Task: estimate the r²SCAN result for Mg4ZnCd2O7 (space group Cm).
Answer: unit cell volume (Z = 2) 296.1 Å³

Task: estimate the WC result for Rb<sub>6</sub>O<sub>2</sub>ClBr (space group Cmmm, #65).
Answer: unit cell volume 625.3 Å³ and number of atoms in the cell 20

Q: What does GGA-PBEsol give for LaAu<sub>2</sub>ZnAl (space group I-4m2, #119)?
A: The unit cell volume (10 atoms) is 204.9 Å³ and the volume per atom is 20.49 Å³.

Q: What does GGA-PBEsol give for barium hexafluorostannate (BaSnF6) (space group R-3m)?
A: The volume of the unit cell (hexagonal axes, 24 atoms) is 360.6 Å³ and the volume per atom is 15.02 Å³.

Task: estimate the PET-OMAD-S (machine-learned potential) result for WMoGe<sub>2</sub>Si<sub>2</sub> (space group P4mm, #99).
Answer: unit-cell volume 84.50 Å³ and number of formula units Z 1

Q: What does GGA-PBEsol give for HgGeSb<sub>2</sub> (space group I-42d, #122)?
A: The unit cell volume (16 atoms) is 496.4 Å³ and the volume per atom is 31.03 Å³.

Q: What does HSE give for Na<sub>2</sub>CuF<sub>4</sub> (space group P2<sub>1</sub>/c, #14)?
A: The volume of the conventional unit cell (14 atoms) is 173.6 Å³.

Q: What does GGA-PBE give for rock-salt scandium bismuthide?
A: The unit cell volume (Z = 4) is 218.7 Å³.

Task: estimate the PET-OMat-S (machine-learned potential) result for SrGa<sub>2</sub>In<sub>2</sub> (space group Imm2, #44).
Answer: conventional cell volume (10 atoms) 262.1 Å³

Q: What does HSE give for ZnRh<sub>2</sub> (space group Fd-3m, #227)?
A: The cell volume V is 360.4 Å³ and the number of atoms in the cell is 24.

Q: What does r²SCAN+rVV10 give for Pu2Br4F (space group R-3m)?
A: The conventional cell volume (hexagonal axes, 21 atoms) is 590.9 Å³.

Task: estimate the r²SCAN+D4 result for Nb<sub>2</sub>Br<sub>7</sub>Cl (space group Cc, #9).
Answer: volume of the conventional unit cell 1135 Å³, number of formula units Z 4 and volume per atom 28.38 Å³